According to r2SCAN, harmonic, pyrite-type ZnSe₂ (element: Zn) has a ratio of the lowest phonon gap's upper edge to its lower (1 if there is no gap) by r2SCAN of 1.48, a zero-point energy by r2SCAN of 24.9 meV per atom, a vibrational entropy at 298 K by r2SCAN of 117.0 J/(mol K), a mean frequency of Zn's vibrations by r2SCAN of 103 cm⁻¹, a mean force constant of Zn by r2SCAN of 47 N/m and a root-mean-square displacement of Zn along one axis at 0 K by r2SCAN of 0.0546 Å.
According to DFT-PBEsol, A15 GaMo₃ has a lowest optical phonon at the zone centre (negative if imaginary) of 143.5 cm⁻¹, a mean linear thermal expansion coefficient at 300 K of 6.223 10⁻⁶/K, a mean Grüneisen parameter at 300 K of 1.788, a heat capacity at constant pressure at 300 K of 94.20 J/(mol K) and an entropy at 298.15 K of 112.36 J/(mol K).
At the DFT-PBEsol level, IrPTe (space group P2₁3) shows a lowest optical phonon at the zone centre (negative if imaginary) of 107.3 cm⁻¹, a mean electronic relative permittivity of 18.12, a mean linear thermal expansion coefficient at 300 K of 5.542 10⁻⁶/K, a mean Grüneisen parameter at 300 K of 1.436, a heat capacity at constant pressure at 300 K of 67.41 J/(mol K) and an entropy at 298.15 K of 81.60 J/(mol K).
At the r2SCAN+rVV10 level, Nb₀.₅₈La₀.₄₂O₂.₀₈ glass (remark: a learned potential made the glass) shows a vibrational entropy at 300 K of 2.67 k_B per atom and a zero-point energy of 64.5 meV/atom.
At the DFT-r2SCAN level, ZnNi₂Ti₂ (space group Immm) shows an energy above hull of 64 meV/atom, a cohesive energy of 4.36 eV/atom, a states at Fermi level of 1.02 per eV per atom, an unenhanced Sommerfeld coefficient of 11.95 mJ/(mol K²) and a density of 6.76 g/cm³.
At the DFT-r2SCAN level, Fe5Ni (space group P4/mmm) shows an energy above hull of 63 meV/atom, a cohesive energy of 4.65 eV/atom, a states at Fermi level of 0.66 per eV per atom, an unenhanced Sommerfeld coefficient of 9.36 mJ/(mol K²) and a density of 7.96 g/cm³.
At the DFT-r2SCAN level, BaScAs₂O₈ (space group C2/m) shows an energy above hull of 117 meV/atom, a cohesive energy of 5.04 eV/atom, a states at Fermi level of 0.36 per eV per atom, an unenhanced Sommerfeld coefficient of 10.1 mJ/(mol K²) and a density of 4.10 g/cm³.
According to PBEsol+DMFT at 600 K with a fixed double counting, Ni₈Sr₃B₈ (space group C2/m) (double counting: fixed, bands: pbesol, kelvin: 600) has a magnetic ions' share of the states at the poorer edge of the gap by DMFT, taken as 0 if there is no gap or a wide band sets it of 0.00 % and an electronic heat capacity coefficient by DMFT of 15 mJ/(mol K²).
At the r2SCAN+rVV10 level, Sc3SbTe2 (space group Immm) shows an energy above hull of 42 meV/atom, a cohesive energy of 4.68 eV/atom, a states at Fermi level of 0.62 per eV per atom, an unenhanced Sommerfeld coefficient of 8.82 mJ/(mol K²), a density of 5.62 g/cm³ and a formation energy with spin-orbit coupling of -1.263 eV/atom.
At the PBEsol+DMFT level, AlRuO₃ (space group R3̄) shows an electronic heat capacity coefficient γ of 20.140 mJ/(mol K²).
According to PBEsol+DMFT, WMoCo3Al3 (space group Pmm2) has an electronic heat capacity coefficient γ of 43.600 mJ/(mol K²).
According to PBEsol+DMFT at 600 K with a fixed double counting, V2NiPtSi2 (space group Pmn21) (double counting: fixed, bands: pbesol, kelvin: 600) has a magnetic ions' share of the states at the poorer edge of the gap by DMFT, taken as 0 if there is no gap or a wide band sets it of 0.00 % and an electronic heat capacity coefficient by DMFT of 26.4 mJ/(mol K²).
According to DFT-PBEsol, beta-WB (space group Cmcm) has a lowest optical phonon at the zone centre (negative if imaginary) of 156.5 cm⁻¹, a mean linear thermal expansion coefficient at 300 K of 5.534 10⁻⁶/K, a mean Grüneisen parameter at 300 K of 1.948, a heat capacity at constant pressure at 300 K of 38.48 J/(mol K) and an entropy at 298.15 K of 41.62 J/(mol K). In the lab, WB (I41/amd) shows a linear thermal expansion coefficient of 6.9 10⁻⁶/K (ceramic) and a heat capacity of 33.52 J/(mol K) (298.16 K). In the lab, WB (tetragonal, I41/amd) shows a standard entropy of 33.1 J/(mol K) (298 K).
At the DFT-r2SCAN level, Zn₂Pt₈Si (space group C2/m) shows an energy above hull of 83 meV/atom, a cohesive energy of 5.22 eV/atom, a states at Fermi level of 0.53 per eV per atom, an unenhanced Sommerfeld coefficient of 13.9 mJ/(mol K²), a density of 17.07 g/cm³ and a formation energy with spin-orbit coupling of -0.361 eV/atom.
At the DFT-r2SCAN level, Pd₄AcH₆ (space group P1) shows an energy above hull of 3 meV/atom, a cohesive energy of 3.44 eV/atom, a states at Fermi level of 0.12 per eV per atom, an unenhanced Sommerfeld coefficient of 3.0 mJ/(mol K²), a density of 8.83 g/cm³ and a formation energy with spin-orbit coupling of -0.352 eV/atom.
At the DFT-r2SCAN level, Ga₃Au₄CuY₂ (space group P4̄m2) shows an energy above hull of 54 meV/atom, a cohesive energy of 4.02 eV/atom, a states at Fermi level of 0.50 per eV per atom, an unenhanced Sommerfeld coefficient of 11.7 mJ/(mol K²), a density of 10.65 g/cm³ and a formation energy with spin-orbit coupling of -0.614 eV/atom.